First-principles data

According to r2SCAN, MnSb2O4 (P42/mbc) has a mass density of 5.27 g/cm^3, a formation energy with respect to competing phases of 9 meV per atom and an E_coh of 4.39 eV atom⁻¹. Experiment gives it a density of 5.31 g/cm³ (Pb3O4 type, X-ray density). At the r2SCAN+U level, Co2 Li3 O11 P3 (C2) shows a mass density of 3.39 g/cm^3 and a formation energy with respect to competing phases of 66 meV per atom. According to PBEsol, Ag1 Te1 Tl1 (F-43m) has a mass density of 8.81 g/cm^3. At the r2SCAN level, Li6 O13 (Pm) shows a mass density of 2.28 g/cm^3, a formation energy with respect to competing phases of 96 meV per atom, an E_coh of 3.32 eV atom⁻¹ and a total density of states (TDOS) at EF of 0.23 per eV per atom. At the r2SCAN level, CeCo2B2N (I4/mmm) shows a mass density of 7.68 g/cm^3, a formation energy with respect to competing phases of 55 meV per atom, an E_coh of 5.84 eV atom⁻¹ and a total density of states (TDOS) at EF of 0.49 per eV per atom. According to r2SCAN, Fe3 Ge1 Te2 (P6_3/mmc) has a mass density of 6.77 g/cm^3, a formation energy with respect to competing phases of 33 meV per atom, an E_coh of 3.81 eV atom⁻¹ and a total density of states (TDOS) at EF of 0.42 per eV per atom. As measured, it has a density of 7.3 g/cm³ (hexagonal, calculated from X-ray cell). According to r2SCAN+rVV10, vacancy-ordered double perovskite Rb2PdBr6 (Fm-3m) has a mass density of 4.59 g/cm^3, a formation energy with respect to competing phases of -82 meV per atom and an E_coh of 2.82 eV atom⁻¹. At the r2SCAN level, Au2 Gd1 Pt2 (Cmmm) shows a mass density of 17.28 g/cm^3, an E_coh of 5.18 eV atom⁻¹ and a total density of states (TDOS) at EF of 0.17 per eV per atom. At the r2SCAN level, La4UReRu (Cc) shows a mass density of 8.91 g/cm^3, an E_coh of 5.11 eV atom⁻¹ and a total density of states (TDOS) at EF of 1.112 per eV per atom. According to r2SCAN, BaMo2P2 (Immm) has a mass density of 6.24 g/cm^3, a formation energy with respect to competing phases of 12 meV per atom, an E_coh of 4.80 eV atom⁻¹ and a total density of states (TDOS) at EF of 0.28 per eV per atom. According to PBE, B1 Co1 Cr1 (Fmmm) has a mass density of 7.48 g/cm^3, a formation energy with respect to competing phases of 80 meV per atom, an E_coh of 5.41 eV atom⁻¹ and a total density of states (TDOS) at EF of 0.75 per eV per atom. According to r2SCAN+rVV10, CsAuO2 (Cmcm) has a mass density of 6.33 g/cm^3, a formation energy with respect to competing phases of -79 meV per atom and an E_coh of 3.44 eV atom⁻¹. At the r2SCAN+rVV10 level, Ca3C2H2(CN2) (Cm) shows a mass density of 2.14 g/cm^3 and an E_coh of 5.06 eV atom⁻¹. According to r2SCAN, Pt1 Rh1 Ru1 (I4mm) has a mass density of 15.60 g/cm^3, an E_coh of 5.84 eV atom⁻¹ and a total density of states (TDOS) at EF of 0.86 per eV per atom. According to r2SCAN, Hf1 N2 Sc1 (R-3m) has a mass density of 9.10 g/cm^3, an E_coh of 7.10 eV atom⁻¹ and a total density of states (TDOS) at EF of 0.22 per eV per atom. At the PBEsol level, Cs3NaI4 (Pm-3m) shows a mass density of 3.720 g/cm^3, a mean NN distance of 3.729 Å, an a-axis lattice constant of 7.458 Å, a Na–neighbour distance averaged over the 6 closest atoms of 3.729 Å and a Cs–neighbour distance averaged over the 6 closest atoms of 3.729 Å. According to r2SCAN, PrPtP (P-6m2) has a mass density of 9.80 g/cm^3, a formation energy with respect to competing phases of -97 meV per atom and a total density of states (TDOS) at EF of 0.50 per eV per atom. According to r2SCAN+rVV10, NaSr8N4I5 (P-3m1) has a mass density of 4.83 g/cm^3, a formation energy with respect to competing phases of 13 meV per atom and an E_coh of 3.75 eV atom⁻¹. At the r2SCAN level, Hg1 Mg1 Pb1 (P4mm) shows a mass density of 9.82 g/cm^3, a formation energy with respect to competing phases of 30 meV per atom, an E_coh of 1.78 eV atom⁻¹ and a total density of states (TDOS) at EF of 0.37 per eV per atom. At the r2SCAN+rVV10 level, Ba2 P4 Si1 (I-42d) shows a mass density of 3.93 g/cm^3, a formation energy with respect to competing phases of -24 meV per atom and an E_coh of 4.32 eV atom⁻¹. According to r2SCAN+U, FeGa3O6 (Cm) has a mass density of 5.60 g/cm^3 and a formation energy with respect to competing phases of 11 meV per atom. According to r2SCAN, Li1 Na1 Pd1 Se2 (Cmc2_1) has a mass density of 4.60 g/cm^3, a formation energy with respect to competing phases of 44 meV per atom and an E_coh of 3.30 eV atom⁻¹. At the r2SCAN level, C1 O4 Sc5 (I4/m) shows a mass density of 4.41 g/cm^3, a formation energy with respect to competing phases of -24 meV per atom, an E_coh of 6.72 eV atom⁻¹ and a total density of states (TDOS) at EF of 0.32 per eV per atom. At the r2SCAN level, TaH2 (P63mc) shows a mass density of 13.23 g/cm^3, a formation energy with respect to competing phases of 22 meV per atom, an E_coh of 4.32 eV atom⁻¹ and a total density of states (TDOS) at EF of 0.23 per eV per atom. According to PBE, Li3 O4 U1 (I4/mmm) has a mass density of 6.26 g/cm^3, a formation energy with respect to competing phases of -9 meV per atom and an E_coh of 5.53 eV atom⁻¹. According to r2SCAN, KRhTe2 (R-3m) has a mass density of 5.86 g/cm^3 and a formation energy with respect to competing phases of 1 meV per atom. At the r2SCAN level, Tl (P63/mmc) (no spin) shows a mass density of 11.28 g/cm^3, an E_coh of 2.08 eV atom⁻¹ and a total density of states (TDOS) at EF of 0.41 per eV per atom. In the lab, Tl (P63/mmc) shows a cohesive energy of 182.21 kJ/mol (sublimation enthalpy to atoms at 298 K). In the lab, Tl (hex, P63/mmc) shows a density of 11.85 g/cm³. At the r2SCAN level, F6 Hg1 Pb1 (R-3) shows a mass density of 6.78 g/cm^3, a formation energy with respect to competing phases of -11 meV per atom and an E_coh of 2.97 eV atom⁻¹. At the r2SCAN level, perovskite EuNiO3 (Pnma) shows a mass density of 8.01 g/cm^3, a formation energy with respect to competing phases of -65 meV per atom, an E_coh of 5.24 eV atom⁻¹ and a total density of states (TDOS) at EF of 0.34 per eV per atom. At the r2SCAN level, F6 Hg1 Pd1 Rb2 (Fm-3m) shows a mass density of 5.67 g/cm^3, a formation energy with respect to competing phases of 14 meV per atom and an E_coh of 3.27 eV atom⁻¹. At the r2SCAN level, delafossite CoPdO2 (R-3m) shows a mass density of 8.01 g/cm^3, a formation energy with respect to competing phases of -79 meV per atom, an E_coh of 4.70 eV atom⁻¹ and a total density of states (TDOS) at EF of 0.12 per eV per atom. At the PBE level, MnCo2RhP2 (Pmn21) shows a mass density of 8.00 g/cm^3, a formation energy with respect to competing phases of 28 meV per atom, an E_coh of 5.06 eV atom⁻¹ and a total density of states (TDOS) at EF of 0.58 per eV per atom.